Computed values

Task: estimate the DFT (r2SCAN) result for CaLa2YRh (space group P4/mmm, tetragonal).
Answer: reflectance (450 nm) 46 %, reflectance (550 nm) 54 %, reflectance (633 nm) 55 % and reflectance (650 nm) 56 %

Task: estimate the DFT (r2SCAN) result for LaAuZn2Ga (space group Imm2, orthorhombic).
Answer: reflectance (450 nm) 50 %, reflectance (550 nm) 56 %, reflectance (633 nm) 59 % and reflectance (650 nm) 60 %

Task: estimate the DFT (r2SCAN) result for La2NiCu (space group Amm2, orthorhombic).
Answer: reflectance (450 nm) 53 %, reflectance (550 nm) 55 %, reflectance (633 nm) 59 % and reflectance (650 nm) 59 %

Q: What does DFT (r2SCAN) give for Ba2AuIn7 (space group P-4m2, tetragonal)?
A: The reflectance (450 nm) is 60 %, the reflectance (550 nm) is 58 %, the reflectance (633 nm) is 59 % and the reflectance (650 nm) is 60 %.